{"formula": "Cu1 P2 Ti1", "sg": "No. 129", "xc": "r2SCAN", "conventional cell volume (Z = 2) [Å³]": 108.6}
{"formula": "ZrTiS6", "sg": "Pm", "xc": "r2SCAN+rVV10", "unit cell volume [Å³]": 158.3, "number of formula units Z": 1}
{"formula": "Ga1 N6 Y5", "sg": "No. 8", "xc": "PET-MAD-S 1.6 (machine-learned potential)", "unit cell volume [Å³]": 392.2, "number of atoms in the cell": 24}
{"formula": "Cd1 Eu1 Hg1 Pd1", "sg": "No. 216", "xc": "MACE-MPA-0 (machine-learned potential)", "unit cell volume (16 atoms) [Å³]": 377.7}